First-principles data

BaCa5Te6 (C2/m, No. 12) was studied in r2SCAN+rVV10, where its Ba root mean square displacement (1D RMSD) at 298 K equals 0.105 Å, its Ca root mean square displacement (1D RMSD) at 298 K equals 0.114 Å and its Te root mean square displacement (1D RMSD) at 298 K equals 0.105 Å.
Within r2SCAN+rVV10, Sc(NH3)Cl3 (P-1, No. 2) is found to have a CBM effective mass of 6.60 mₑ.
Within r²SCAN, ZnSnAsP (R3m, No. 160) is found to have a ratio of bulk modulus to shear modulus of 1.72, a longitudinal sound velocity of 4.69 km s⁻¹, a shear-wave speed cs of 2.68 km s⁻¹, a vm of 2.98 km s⁻¹, a θD of 308 K and a κL,min of 0.67 W/(m·K).
Ce3Re2N6 (I4/mmm, No. 139) was studied in HSE, where its theoretical energy band gap equals 0.00 eV.